DFT results

compound & space group & functional & remark & result \\
\hline
CsRb(SH)2 & Pm, no. 6 & r2SCAN+rVV10 & - & cell volume V 167.2 Å³; number of formula units Z 1 \\
tetragonal WSi2 & I4/mmm & SevenNet-0 (machine-learned potential) & - & unit-cell volume 82.21 Å³; number of formula units Z 2 \\
NbCo4Be2Si2 & P4/nmm, no. 129 & r²SCAN & - & volume of the unit cell (18 atoms) 189.2 Å³ \\
HfW4VN6 & P3m1, no. 156 & PBEsol & not the ground state; doubtful & cell volume (Z = 1) 119.3 Å³ \\